Simulation summary

With r²SCAN, we obtain for hcp Ba a DOS at the Fermi level of 1.534 per eV per atom.